Ti2Sb [I4/mmm] by r2SCAN+rVV10 => net magnetic moment 0.00 μB per formula unit
LaOsH6 [R-3m] by r2SCAN meta-GGA => net magnetic moment 1.00 μB per formula unit
Cs2CoMnO4 [I-4] by r2SCAN+rVV10 => net magnetic moment 0.00 μB per formula unit
MoI2F6 [Fmm2] by optB86b-vdW => net magnetic moment 0.00 μB per formula unit
Cu3B2O6 [P-1] by r2SCAN+U+rVV10 => net magnetic moment 0.00 μB per formula unit
TaFe2Ru9Ga2Al4 [P-1] by r2SCAN meta-GGA => net magnetic moment 0.00 μB per formula unit
NaHF2 [R-3m] by HSE06 hybrid DFT => net magnetic moment 0.00 μB per formula unit
Rb2UF6 [P-62m] by DFT (PBEsol) (remark: another spin order may be lower) => net magnetic moment 2.00 μB per formula unit
Ba2Ge2Se5 [Pnma] by r2SCAN+rVV10 => net magnetic moment 0.00 μB per formula unit
KTlLaNbO5 [P4/nmm] by r2SCAN meta-GGA => net magnetic moment 0.00 μB per formula unit
Nb2PdS5 [C2/m] by r2SCAN meta-GGA => net magnetic moment 0.00 μB per formula unit
L21 MnPd2Sn by optB86b-vdW => net magnetic moment 4.11 μB per formula unit